{"compound": "ordered NiGe0.125Si0.875", "space_group": "P-1", "system": "(010) surface plane, terminated by Ni over Si and Ge", "method": "r²SCAN", "work function [eV]": 4.66}